{"compound": "RhBe2", "space_group": "Fd-3m", "method": "r2SCAN", "magnetic moment [μB per formula unit]": 0.00}